{"compound": "Zr3Si", "space_group": "Pm-3n", "method": "HSE", "unit cell volume [Å³]": 159.6, "number of formula units Z": 2}
{"compound": "scandium nickel germanide ScNiGe", "space_group": "P63mc", "method": "PET-OMat-S (machine-learned potential)", "unit cell volume [Å³]": 94.84, "number of atoms in the cell": 6}
{"compound": "lutetium indium gallium oxide Lu2InGaO6", "space_group": "P-6m2", "method": "MACE-MPA-0 (machine-learned potential)", "unit cell volume [Å³]": 130.7, "number of formula units Z": 1}
{"compound": "BeHg2ZnTe4", "space_group": "R3m", "method": "MACE-MPA-0 (machine-learned potential)", "unit cell volume (hexagonal axes, Z = 3) [Å³]": 752.8}
{"compound": "intermetallic TiNbRu2", "space_group": "Fm-3m", "method": "GGA-PBEsol", "unit cell volume [Å³]": 236.9, "number of atoms in the cell": 16}
{"compound": "cesium gadolinium niobium chloride CsGdNb6Cl18", "space_group": "R3", "method": "r2SCAN+rVV10", "unit cell volume (hexagonal axes) [Å³]": 1938, "number of formula units Z": 3}
{"compound": "half-Heusler LuPtBi", "method": "r²SCAN", "unit cell volume (12 atoms) [Å³]": 290.3, "volume per atom [Å³]": 24.19}
{"compound": "intermetallic MoW6Al", "space_group": "R-3m", "method": "DFT-LDA", "unit cell volume (hexagonal axes) [Å³]": 366.3, "number of atoms in the cell": 24, "volume per atom [Å³]": 15.26}
{"compound": "Nb4Fe4Ge3Si4", "space_group": "I4/mmm", "method": "r²SCAN", "unit cell volume [Å³]": 823.8, "number of formula units Z": 4}
{"compound": "CaPbS2", "space_group": "R-3m", "method": "r2SCAN+rVV10", "unit cell volume (hexagonal axes) [Å³]": 296.3, "number of atoms in the cell": 12}
{"compound": "bcc Mg", "method": "GGA-PBEsol", "unit cell volume [Å³]": 44.92, "number of atoms in the cell": 2}
{"compound": "intermetallic Sc2PdCu", "space_group": "P4/mmm", "method": "WC", "unit cell volume [Å³]": 68.28, "number of formula units Z": 1, "volume per atom [Å³]": 17.07}
{"compound": "Al3B3As4Sb2", "space_group": "P3m1", "method": "GGA-PBEsol", "unit cell volume (Z = 1) [Å³]": 237.2}
{"compound": "zirconium gallium oxide Zr2GaO", "space_group": "Cm", "method": "MACE-MPA-0 (machine-learned potential)", "remark": "doubtful: it relaxed to a cell whose proportions differ from the given one's by over 8%", "unit cell volume [Å³]": 131.3, "number of atoms in the cell": 8, "volume per atom [Å³]": 16.41}
{"compound": "intermetallic BaAuBi", "space_group": "P4/nmm", "method": "r2SCAN+rVV10", "unit cell volume [Å³]": 195.5, "number of formula units Z": 2}
{"compound": "C10H10F4N2Zn", "space_group": "P21/c", "method": "HSE06+D3(BJ)", "unit cell volume [Å³]": 1057, "number of formula units Z": 4, "volume per atom [Å³]": 9.791}